## tetragonal PbHg3S4 in I-42m
DFT (PBEsol) results
unit cell volume: 438.5 Å³
number of formula units Z: 2

## tetragonal ZnTeO4 in I4_1md
r2SCAN+rVV10 results
unit cell volume (Z = 4): 265.7 Å³

## tetragonal Mo2Ge in I4/mcm
DFT (PBEsol) results
unit cell volume: 180.6 Å³
number of formula units Z: 4

## tetragonal BaAgGe3 in I4mm
r2SCAN meta-GGA results
unit cell volume: 230.7 Å³
number of formula units Z: 2